First-principles data

LaPdAlGa (Amm2), 1 + 1 superlattice by r²SCAN => average nearest-neighbor distance around Al (CN = 3) 2.541 Å